1. SrCuSi in P6̄m2: r²SCAN permittivity at 633 nm (ε1) -5.7, permittivity at 633 nm (ε2) 7.4
2. BaCaZnSb2 in Cmc21: r2SCAN+SOC (remark: doubtful: the gap is so narrow that the bands may be inverted) hole mass (harmonic mean over directions) 0.258 m_e